Simulation summary

At the r2SCAN+rVV10 with HSE06 band edges level, a missing hydrogen atom in C19H20O (Cmc21) (Wyckoff position 8b (0.09, 0.03, 0.13), chemical potentials fixed by the host's decomposition products) shows a formation energy with Fermi level at valence band top (charge +1) of 0.37 eV, a formation energy with Fermi level at valence band top (charge 0) of 1.44 eV and a formation energy with Fermi level at valence band top (charge -1) of 5.08 eV.
At the r2SCAN with HSE06 band edges level, a missing oxygen atom in CsSbP2O8 (P-3) (2d site at (1/3, 2/3, 0.15), at the chemical potential limit minimizing the defect formation energy) (remark: further charges may be stable) shows a formation energy with Fermi level at valence band top (charge +1) of -0.05 eV and a formation energy with Fermi level at valence band top (charge 0) of 2.19 eV.
According to r2SCAN with HSE06 band edges, a hydrogen interstitial in stannite ZnCu2GeS4 (I-42m) (growth conditions most conducive to defect formation) has a formation energy with Fermi level at valence band top (charge +1) of 1.03 eV, a formation energy with Fermi level at valence band top (charge 0) of 2.56 eV and a formation energy with Fermi level at valence band top (charge -1) of 3.18 eV.
At the r2SCAN with HSE06 band edges level, Ca vacancy in Ca5Si2N6 (C2/m) (site 4h at 0 0.24 0.5, in the growth that favours it most) shows a formation energy with Fermi level at valence band top (charge +4) of 3.07 eV, a formation energy with Fermi level at valence band top (charge -1) of 4.38 eV and a formation energy with Fermi level at valence band top (charge -2) of 5.27 eV.
According to r2SCAN+rVV10 with HSE06 band edges, a cadmium-on-zinc antisite defect in ordered Cd0.75Zn0.25Te (P-43m) (growth conditions most conducive to defect formation) has a formation energy with Fermi level at valence band top (charge 0) of -0.04 eV.
According to r2SCAN with HSE06 band edges, a missing bismuth atom in V4Bi6CaO20 (P-1) (2i site, fractional coordinates 0.35, 0.13, 0.52, growth regime where this defect forms most readily) has a formation energy with Fermi level at valence band top (charge +2) of 2.19 eV, a formation energy with Fermi level at valence band top (charge 0) of 5.05 eV, a formation energy with Fermi level at valence band top (charge -1) of 6.12 eV and a formation energy with Fermi level at valence band top (charge -3) of 7.70 eV.
At the r2SCAN with HSE06 band edges level, interstitial H in wurtzite InN (P63mc) (in the growth that favours it most) shows a formation energy with Fermi level at valence band top (charge +1) of -0.11 eV and a formation energy with Fermi level at valence band top (charge 0) of 0.56 eV.
According to r2SCAN with HSE06 band edges, a missing oxygen atom in BaTe2O6 (Cmcm) (16h site at (0.24, 0.11, 0.04), under the most favorable growth conditions for the defect) (remark: further charges may be stable) has a formation energy with Fermi level at valence band top (charge +2) of -2.16 eV, a formation energy with Fermi level at valence band top (charge +1) of -0.47 eV, a formation energy with Fermi level at valence band top (charge 0) of 0.86 eV, a formation energy with Fermi level at valence band top (charge -1) of 3.48 eV and a formation energy with Fermi level at valence band top (charge -2) of 5.11 eV.
At the r2SCAN with HSE06 band edges level, a silicon dopant on a germanium site in Ru2Ge3 (Pbcn) (8d site (0.17, 0.07, 0.59), growth conditions most favorable to the defect) shows a formation energy with Fermi level at valence band top (charge 0) of 0.04 eV.
At the r2SCAN with HSE06 band edges level, an aluminum dopant on a germanium site in Cu2SrGeS4 (P3221) (growth conditions most conducive to defect formation) shows a formation energy with Fermi level at valence band top (charge +1) of 1.46 eV, a formation energy with Fermi level at valence band top (charge 0) of 1.01 eV and a formation energy with Fermi level at valence band top (charge -1) of 1.09 eV.
According to r2SCAN with HSE06 band edges, a missing nitrogen atom in TiCa4N4 (P-1) (2i site, fractional coordinates 0.03, 0.29, 0.89, growth regime where this defect forms most readily) (remark: further charges may be stable) has a formation energy with Fermi level at valence band top (charge +3) of -2.90 eV, a formation energy with Fermi level at valence band top (charge +2) of -1.99 eV, a formation energy with Fermi level at valence band top (charge +1) of -1.10 eV, a formation energy with Fermi level at valence band top (charge 0) of 1.20 eV and a formation energy with Fermi level at valence band top (charge -1) of 4.28 eV.
At the r2SCAN+rVV10 with HSE06 band edges level, a barium-on-cadmium antisite defect in CaAl2Si2-type Cd2BaAs2 (growth conditions most conducive to defect formation) shows a formation energy with Fermi level at valence band top (charge 0) of 1.65 eV.